First-principles data

SnZn2K3F9 [P-3m1, #164] was studied in r²SCAN, where its hull distance equals 78 meV per atom, its cohesive energy of the solid equals 3.83 eV/atom, its ρ equals 3.88 g/cc and its E_form (SOC) equals -2.714 eV/atom.
Within r²SCAN, SnBaB12 [Fm-3m, #225] is found to have a hull distance of 103 meV per atom, a cohesive energy of the solid of 5.83 eV/atom, a ρ of 4.23 g/cc and an E_form (SOC) of -0.146 eV/atom.
KTlCeBr6 [P42nm] was studied in r²SCAN+rVV10, where its hull distance equals 63 meV per atom, its cohesive energy of the solid equals 3.44 eV/atom, its ρ equals 3.97 g/cc and its E_form (SOC) equals -1.591 eV/atom.
V2SrO4 [Pmmn, #59] was studied in r²SCAN+U, where its hull distance equals 0.0 meV per atom and its ρ equals 4.66 g/cc.
NpIn2RbBr6 [R3, #146] was studied in r²SCAN+rVV10, where its hull distance equals 80 meV per atom, its cohesive energy of the solid equals 3.41 eV/atom, its ρ equals 4.54 g/cc and its E_form (SOC) equals -1.389 eV/atom.
Within r²SCAN, AlSrF5 [P2_12_12_1, #19] is found to have a hull distance of 10 meV per atom, a cohesive energy of the solid of 5.44 eV/atom and a ρ of 4.06 g/cc.
Within r²SCAN, Cu3Ba2NaS5 [C2/m, #12] is found to have a hull distance of 34 meV per atom, a cohesive energy of the solid of 4.07 eV/atom and a ρ of 4.59 g/cc.
HfBa3S5 [I4/mcm, #140] was studied in r²SCAN+rVV10, where its hull distance equals 75 meV per atom, its cohesive energy of the solid equals 5.43 eV/atom, its ρ equals 4.88 g/cc and its E_form (SOC) equals -2.240 eV/atom.
Within r²SCAN, Ca3Mn2Cu2As4 [P-3m1] is found to have a hull distance of 1 meV per atom, a cohesive energy of the solid of 3.84 eV/atom and a ρ of 4.82 g/cc.
GaKTe3 [P1, #1] was studied in r²SCAN+rVV10, where its hull distance equals 48 meV per atom, its cohesive energy of the solid equals 2.92 eV/atom, its ρ equals 4.33 g/cc and its E_form (SOC) equals -0.618 eV/atom.
Within r²SCAN+rVV10, FrRbCu2Te2 [Cm] is found to have a hull distance of 11 meV per atom, a ρ of 5.67 g/cc and an E_form (SOC) of -0.678 eV/atom.
HgK2RbF6 [P2_1/c, #14] was studied in r²SCAN, where its hull distance equals 14 meV per atom, its cohesive energy of the solid equals 3.14 eV/atom, its ρ equals 4.13 g/cc and its E_form (SOC) equals -2.327 eV/atom.